Calculated properties

Li2FeCl4 (lithium iron(II) chloride) [No. 65] by r2SCAN+U => effective mass of electrons 20.00 mₑ
CaO (calcium oxide) [No. 87], (1 0 0) facet by r2SCAN => valence band maximum below the vacuum level 4.2 eV
Sb2SSeTe [No. 11] by r2SCAN+D3(BJ) => distance from antimony to the closest atom in its first coordination shell 2.529 Å
RbCdAsCl6 [P312] by HSE06 => calculated minimum vertical gap between the valence and conduction bands 4.50 eV, calculated band gap with SOC 4.37 eV
In2Ga4Al [No. 65] by r2SCAN => small-sphere absorption in water over the 400–700 nm range 2.3 μm²/μm³, small-sphere absorption in water over the 700–1350 nm range 0.65 μm²/μm³
KThCu2P2 [No. 164] by r2SCAN => density of states at the Fermi energy including spin-orbit interaction 0.35 per eV per atom
cubic ScPtSb (110) covered by hexagonal ZrB2 (10-11) by r2SCAN+rVV10 (remark: this method failed a lab check: work of separation) => work per unit area to separate the interface into two free surfaces 2.46 J m-2
ThNF [R-3m], interstitial F by HSE06 => (0/−) thermodynamic transition level above the valence band edge 0.04 eV, (0/−) thermodynamic transition level below the conduction band edge 3.24 eV
SrLaMgIn [No. 216] by r2SCAN => B0 35 GPa
RuCu2Al [No. 216] by r2SCAN+rVV10 => N(E) within ~0.2 eV of EF 0.358 states/eV per atom, average vF 5.156 10⁵ m/s
Pd6ZnSb [No. 123] by r2SCAN => electron occupation of the 5p subshell per antimony atom 3.0, EF-referenced center of mass of the occupied Sb 5p partial DOS -4.87 eV
CaMg5Sb4 [No. 164] by r2SCAN+rVV10 shifted to the HSE06 gap => calculated energy difference ΔE (absorption onset minus band gap) 1.24 eV, optical absorption edge at 10 μm⁻¹ (direct transitions only) 2.45 eV, absorption coefficient at 589 nm from direct transitions 2.5 per μm, ideal PCE at 0.5 μm absorber thickness (direct transitions only) 6.4 %
bixbyite indium oxide, selenium replacing oxygen, defect formation energy minimized over growth conditions by r2SCAN with HSE06 band edges (remark: further charges may be stable) => defect formation energy at the valence band maximum (q = +4) -2.79 eV, defect formation energy at the valence band maximum (q = 0) 2.60 eV
BaPbGeO4 [No. 19], (1 2 0) facet by r2SCAN => surface formation energy 0.6 J m-2
Tl8Pb [No. 139] by r2SCAN => intensity reflection coefficient at 450 nm 76 %, intensity reflection coefficient at 550 nm 72 %, intensity reflection coefficient at 633 nm 74 %, intensity reflection coefficient at 650 nm 74 %
C10H12O3 [P-1] by r2SCAN+rVV10 => effective electron mass along a direction 6° from [010] 2.9 mₑ, electron mass 33° off the [10−1] direction 5.6 mₑ, electron mass 17° off the [101] direction 6.5 mₑ